Calculated properties

We ran WC on TiBr2 (Fm-3m) and found that its total magnetic moment per atom is 0.67 μ_B/atom. We ran r2SCAN on Ni2NaO4 (C2/m) (remark: the magnetic order is undecided) and found that its total magnetic moment per atom is 0.00 μ_B/atom.